Simulation summary

compound; symmetry; theory; result
Fr2MnO6Te; C2/m; r²SCAN+U; "conventional cell volume 720.4 Å³; number of formula units Z 4; volume per atom 18.01 Å³"
C5H5O2N3; P2_1/m; r²SCAN+rVV10; "conventional cell volume 274.2 Å³; number of atoms in the cell 30"
SrLaGa3; Cmcm; r²SCAN+rVV10; "conventional cell volume 524.8 Å³; number of formula units Z 4; volume per atom 26.24 Å³"
Mo3Zr4; I4/mmm; DFT-r2SCAN; conventional cell volume (Z = 2) 272.3 Å³
Rh5Zn2Ga37; P422; DFT-r2SCAN; conventional cell volume (44 atoms) 764.3 Å³
fergusonite yttrium niobate; -; MACE-MPA-0 (machine-learned potential); "conventional cell volume 308.8 Å³; number of atoms in the cell 24"
Hf3ZrS8; R-3m; r²SCAN+rVV10; conventional cell volume (hexagonal axes, 36 atoms) 821.9 Å³
Si3Ta2; C2/m; DFT-PBEsol; "conventional cell volume 148.7 Å³; number of atoms in the cell 10; volume per atom 14.87 Å³"
ringwoodite (magnesium orthosilicate); -; DFT-r2SCAN; "conventional cell volume 524.2 Å³; number of atoms in the cell 56"
Ga3InSb4; Pmn2_1; r²SCAN+rVV10; "conventional cell volume 477.8 Å³; number of formula units Z 2"
CaCoGe2Ru; I-4m2; DFT-r2SCAN; "conventional cell volume 171.1 Å³; number of atoms in the cell 10"
N2Ti3Zn2Zr; Pm; DFT-r2SCAN; "conventional cell volume 109.5 Å³; number of formula units Z 1"